At the r2SCAN+rVV10 level, triclinic C22H22MnN8O6S2 (P-1, triclinic) shows a shear modulus of 6.2 GPa, a Young's modulus of 16.1 GPa, a Poisson ratio of 0.30, a density of 1.61 g/cm³, a hydrostatic bulk modulus of 11.5 GPa and a universal anisotropy index of 2.8.
According to r2SCAN meta-GGA, tetragonal CuLaOP (P4/nmm, tetragonal) has a reflectance (450 nm) of 23 %, a reflectance (550 nm) of 27 %, a reflectance (633 nm) of 26 % and a reflectance (650 nm) of 24 %.
At the r2SCAN+rVV10 level, hexagonal AuBi2CsK4 (P6_3/mmc, hexagonal) shows a nearest neighbours (Au–Bi) of 2.74 Å, a nearest neighbours (K–Bi) of 3.51 Å and a nearest neighbours (Cs–Au) of 3.52 Å.
According to DD-RSH-CAM with spin-orbit coupling, rhombohedral AlCdSSb (R3m, rhombohedral) has a computed excess of the least direct gap over the band gap by DD-RSH-CAM of 0.00 eV.
At the GGA-PBEsol level, NiAuSn (F-43m) shows a volume of 18.9 Å³/atom.
According to r2SCAN+SOC, tetragonal AgCu(100) (P4/nmm, tetragonal) (4.3 Å thin film) (remark: doubtful: it includes the strain energy of another functional's geometry) has a surface energy of 1.35 J/m2.
At the PET-MAD-S 1.6+D3(BJ) (machine-learned potential) level, monoclinic Cl6GaTl (C2, monoclinic) shows a bulk modulus of 18 GPa.
According to HSE06 hybrid DFT, BiAlTeO6 (P-31c) has an electronic permittivity of 4.24, a refractive index of 2.06, a birefringence of 0.027, a reflectance below the gap of 0.120 and an electronic polarisability of 13.9 Å³ per formula unit.
According to r2SCAN+rVV10, orthorhombic BaLa2Se4 (Pnma, orthorhombic) has a hole mass (along a) of 0.72 m_e, a hole mass (along b) of 1.6 m_e and a hole mass (along c) of 2.4 m_e.
At the HSE06 hybrid DFT level, a random alloy of Sr2V0.75Ti0.25O4 (I4/mmm, tetragonal) shows a computed band gap of 2.47 eV.
According to TASK, MgLu2SiO6 (R-3) (remark: doubtful) has a hole mass (harmonic mean over directions) of 0.904 m_e.
According to r2SCAN meta-GGA, orthorhombic BMgO4Sc (Pmc2_1, orthorhombic) has a computed band gap of 3.95 eV.